Calculated properties

Formula  Space group  Theory  Result
Ca3NiCu8  R-3m  DFT (r2SCAN)  interband ε2 (0.5 eV) 93; interband ε2 (0.75 eV) 49; interband ε2 (1 eV) 35; interband ε2 (1.25 eV) 21; interband ε2 (1.5 eV) 15; interband ε2 (2 eV) 11
Sn3P2Se6  P-3  r2SCAN+rVV10  volume 26.9 Å³ per atom